{"compound": "trigonal In₂SeS₂", "space_group": "P-3m1", "method": "r2SCAN+rVV10", "cell volume (5 atoms) [Å³]": 118.1}
{"compound": "hexagonal SnSSe", "space_group": "P6₃mc", "method": "optB88-vdW", "volume of the conventional unit cell (6 atoms) [Å³]": 152.4, "volume per atom [Å³]": 25.40}
{"compound": "monoclinic SrHI₃O₉", "space_group": "P2₁/c", "method": "r2SCAN", "unit cell volume [Å³]": 841.1, "number of formula units Z": 4}
{"compound": "trigonal SnPdTe₃Se", "space_group": "P3m1", "method": "PBEsol", "volume of the unit cell [Å³]": 152.8, "number of formula units Z": 1}
{"compound": "Fe6AlAsN2", "space_group": "I-42m", "method": "PBE", "conventional cell volume [Å³]": 210.0, "number of formula units Z": 2, "volume per atom [Å³]": 10.50}
{"compound": "cubic Y₂Ru₂O₇", "space_group": "Fd-3m", "method": "r2SCAN", "unit cell volume (Z = 8) [Å³]": 1050}
{"compound": "LiYMgWN4", "space_group": "Pc", "method": "r2SCAN", "cell volume [Å³]": 220.6, "number of atoms in the cell": 16, "volume per atom [Å³]": 13.79}
{"compound": "tetragonal Ge₃C", "space_group": "P-4m2", "method": "GFN1-xTB (tight binding)", "unit-cell volume (Z = 1) [Å³]": 73.12}
{"compound": "orthorhombic FeRh₆Pd", "space_group": "Pmm2", "method": "MACE-MPA-0 (machine-learned potential)", "remark": "not the ground state", "unit-cell volume (8 atoms) [Å³]": 113.0}
{"compound": "rhombohedral K₃SbTe₃", "space_group": "R3m", "method": "SevenNet-0 (machine-learned potential)", "unit cell volume (hexagonal axes) [Å³]": 883.3, "number of formula units Z": 3, "volume per atom [Å³]": 42.06}
{"compound": "tetragonal KSr₃Hf₂Nb₂O₁₂", "space_group": "P-4m2", "method": "r2SCAN", "unit cell volume [Å³]": 269.2, "number of formula units Z": 1, "volume per atom [Å³]": 13.46}
{"compound": "orthorhombic La₃Cu", "space_group": "Imm2", "method": "PET-MAD-S 1.6 (machine-learned potential)", "unit cell volume (8 atoms) [Å³]": 234.5, "volume per atom [Å³]": 29.32}
{"compound": "tetragonal CoRu₃Ni₂Si₃", "space_group": "I-4m2", "method": "PBEsol", "conventional cell volume [Å³]": 242.6, "number of formula units Z": 2}
{"compound": "rhombohedral AuOF", "space_group": "R-3", "method": "r2SCAN+D4", "unit-cell volume (hexagonal axes, 54 atoms) [Å³]": 798.7, "volume per atom [Å³]": 14.79}
{"compound": "monoclinic AgCuRhTiO₄", "space_group": "Pm", "method": "r2SCAN+U", "cell volume (Z = 10) [Å³]": 1004}
{"compound": "Pd9MgZn2", "space_group": "P-3m1", "method": "PBEsol", "unit-cell volume (12 atoms) [Å³]": 173.2}